Crystal; Space group; Case; Method; Result
Hg4SrBi2; R-3m; -; PET-OMAD-S (machine-learned potential); "Hill-averaged shear modulus GH 4.94 GPa; aggregate Young's modulus Y (VRH) 14.20 GPa; C11 52.14 GPa; C12 43.57 GPa; C13 24.04 GPa; C33 57.89 GPa"
Pt2Cu3; C2/m; -; DFT (r2SCAN); ρλ along the worst axis 13.4 ×10⁻¹⁶ Ω m²
SrPd2Al; P6_3/mmc; -; DFT (r2SCAN); volume 22.0 Å³ per atom
AgAu3Zn; P-1; -; DFT (r2SCAN); "average net Bader charge per Ag atom 0.22 e; average net Bader charge per Au atom -0.29 e; average net Bader charge per Zn atom 0.66 e"
Ni2Ir; Cmcm; -; DFT (r2SCAN); Ir magnetic moment 0.57 μ_B
Li15TlTa16O48 (011); P-1; -; DFT (r2SCAN); specific surface energy 0.73 J/m^2
BaMo3O10; P2_1/c; CB electrons; HSE06 + SOC; "largest ratio of power factor to scattering time at 300 K 11 ×10¹⁰ W/(m K² s); largest ratio of power factor to scattering time at 600 K 19 ×10¹⁰ W/(m K² s); largest ratio of power factor to scattering time at 900 K 22 ×10¹⁰ W/(m K² s)"
Zr4CoGa (110); P4/mcc; film thickness 9.2 Å; DFT (r2SCAN); E_vac − EF 3.22 eV
LaBi3S6; P2_1/m; -; r²SCAN+rVV10; "average net Bader charge per La atom 1.92 e; average net Bader charge per Bi atom 1.38 e; average net Bader charge per S atom -1.01 e"
Ba3Sn2 (001); P4_32_12; terminated by Ba over Sn, from the bulk band edges; DFT (r2SCAN); VBM depth below vacuum 2.16 eV
Sr2ZnS3; Pnma; -; DFT (r2SCAN); "Zn–S nearest-neighbor distance 2.32 angstrom; Sr–S nearest-neighbor distance 2.94 angstrom"
MgVRu2; P4/mmm; -; DFT (r2SCAN); "V 3d PDOS at EF (states/eV/V atom) 0.47; Ru 4d PDOS at EF (states/eV/Ru atom) 0.73"